According to PET-OMat-S (machine-learned potential), L12 CrPt<sub>3</sub> [Pm-3m] (ε<sub>biax</sub> = -0.75% in the (001) plane) has a lowest optical phonon at the zone centre (negative if imaginary) of 109.5 cm⁻¹. According to r2SCAN, ClGeN₃ [P2₁/m, no. 11] (on the lattice of PbN3Cl) has a lowest optical phonon at the zone centre (negative if imaginary) of -156.9 cm⁻¹, a mean electronic relative permittivity of 4.292 and a long-wavelength refractive index (mean over directions) of 2.072. At the SevenNet-0 (machine-learned potential) level, HfNi<sub>5</sub>As [P4/mmm] shows a lowest optical phonon at the zone centre (negative if imaginary) of 105.8 cm⁻¹. At the PBEsol level, Sr<sub>4</sub>Te<sub>3</sub> [R-3m] shows a lowest optical phonon at the zone centre (negative if imaginary) of 38.36 cm⁻¹. At the r2SCAN+D4 level, CsCaP [P4/nmm] (ε<sub>biax</sub> = -0.5% in the (001) plane) shows a lowest optical phonon at the zone centre (negative if imaginary) of 51.34 cm⁻¹, a mean electronic relative permittivity of 5.255, a long-wavelength refractive index (mean over directions) of 2.292 and a birefringence (extraordinary less ordinary index) of -0.037. At the PBEsol level, CsNaOsO<sub>4</sub> [I-4] (ε<sub>biax</sub> = -1% in the (100) plane) shows a lowest optical phonon at the zone centre (negative if imaginary) of 70.76 cm⁻¹. According to r2SCAN, Al<sub>6</sub>NP<sub>4</sub>As [P3m1] has a lowest optical phonon at the zone centre (negative if imaginary) of 58.58 cm⁻¹. At the r2SCAN level, CsSn<sub>2</sub>F<sub>5</sub> [I4/mmm] shows a lowest optical phonon at the zone centre (negative if imaginary) of -166.8 cm⁻¹, a mean electronic relative permittivity of 3.425, a long-wavelength refractive index (mean over directions) of 1.851 and a birefringence (extraordinary less ordinary index) of -0.126. At the SevenNet-l3i5+D3(BJ) (machine-learned potential) level, BiSbOS2 [P4/nmm] shows a lowest optical phonon at the zone centre (negative if imaginary) of -51.86 cm⁻¹. At the PBEsol level, 3R-AgInO<sub>2</sub> (under uniaxial strain of +2% in the [11-20] direction, other dimensions fixed) shows a lowest optical phonon at the zone centre (negative if imaginary) of 83.82 cm⁻¹. According to r2SCAN, CN [Pnnm] (ε<sub>biax</sub> = -3% in the (010) plane) has a lowest optical phonon at the zone centre (negative if imaginary) of 351.7 cm⁻¹. According to vdW-DF2, SrNi<sub>3</sub>Si<sub>2</sub> [P6/mmm] has a lowest optical phonon at the zone centre (negative if imaginary) of 65.44 cm⁻¹. According to r2SCAN, BN [F-43m] (+1.2% uniaxial strain parallel to [001]) has a lowest optical phonon at the zone centre (negative if imaginary) of 1027 cm⁻¹. According to HSE06, AcScTeO<sub>6</sub> [P312] (under uniaxial strain of +2% in the [0001] direction, other dimensions fixed) has a lowest optical phonon at the zone centre (negative if imaginary) of 101.5 cm⁻¹. At the PBEsol level, MnCo [Pmma] (ε<sub>biax</sub> = -0.5% in the (001) plane) shows a lowest optical phonon at the zone centre (negative if imaginary) of 159.8 cm⁻¹. According to PBEsol, Ta<sub>4</sub>V<sub>3</sub> [P6/mmm] has a lowest optical phonon at the zone centre (negative if imaginary) of 105.0 cm⁻¹, a resistivity from phonons at 300 K (in the basal plane) of 58.71 μΩ cm, a resistivity from phonons at 300 K (along c) of 72.87 μΩ cm, an electron-phonon coupling constant λ of 0.681 and an electrons' mean free path at 300 K of 1.794 nm. At the PET-OMAD-S (machine-learned potential) level, AgGaSnS<sub>4</sub> [I-4] shows a lowest optical phonon at the zone centre (negative if imaginary) of 56.53 cm⁻¹. At the r2SCAN level, PbSi3 [P-6m2] shows a lowest optical phonon at the zone centre (negative if imaginary) of 36.22 cm⁻¹. At the PBEsol level, Ta<sub>3</sub>Pt [Pm-3n] shows a lowest optical phonon at the zone centre (negative if imaginary) of 64.89 cm⁻¹. At the r2SCAN level, K<sub>2</sub>SrI<sub>4</sub> [C2/m] shows a lowest optical phonon at the zone centre (negative if imaginary) of 29.20 cm⁻¹, a mean electronic relative permittivity of 2.877 and a long-wavelength refractive index (mean over directions) of 1.696. According to r2SCAN, Cd<sub>2</sub>HgBe<sub>2</sub>S<sub>5</sub> [R3m] has a lowest optical phonon at the zone centre (negative if imaginary) of 22.42 cm⁻¹. At the rVV10 level, V<sub>2</sub>CSe<sub>2</sub> [R-3m] (cell parameters taken from Nb<sub>2</sub>CSe<sub>2</sub>) shows a lowest optical phonon at the zone centre (negative if imaginary) of 90.20 cm⁻¹. According to PBEsol, Pd<sub>10</sub>ZnIn [C2/m] has a lowest optical phonon at the zone centre (negative if imaginary) of 94.13 cm⁻¹. At the PBEsol level, Zr<sub>2</sub>Cu<sub>2</sub>GaAl [P-6m2] shows a lowest optical phonon at the zone centre (negative if imaginary) of -110.2 cm⁻¹. At the r2SCAN level, MgHfN<sub>2</sub> [R-3m] shows a lowest optical phonon at the zone centre (negative if imaginary) of 156.4 cm⁻¹. At the HSE06 level, VPt [P4/mmm] (ε<sub>biax</sub> = -2% in the (001) plane) shows a lowest optical phonon at the zone centre (negative if imaginary) of 180.2 cm⁻¹. According to SevenNet-0 (machine-learned potential), Ba2CoZnO2Se2 [P3m1] (on the lattice of Sr2CoZnO2Se2) has a lowest optical phonon at the zone centre (negative if imaginary) of 50.79 cm⁻¹. At the SevenNet-0 (machine-learned potential) level, LaCu<sub>2</sub>InO<sub>4</sub> [P-3m1] (+3% (0001) biaxial strain, out-of-plane dimension fixed) shows a lowest optical phonon at the zone centre (negative if imaginary) of 34.99 cm⁻¹. According to HSE06, CaZn<sub>3</sub>Se<sub>3</sub>Te [R3m] has a lowest optical phonon at the zone centre (negative if imaginary) of 18.27 cm⁻¹. According to r2SCAN, Mg<sub>2</sub>SnS<sub>3</sub>O [Cm] has a lowest optical phonon at the zone centre (negative if imaginary) of 85.41 cm⁻¹. According to rVV10, α-As2Te3 [C2/m] has a lowest optical phonon at the zone centre (negative if imaginary) of 38.26 cm⁻¹. According to r2SCAN, MgAgScTe3 [Cm] has a lowest optical phonon at the zone centre (negative if imaginary) of 30.86 cm⁻¹.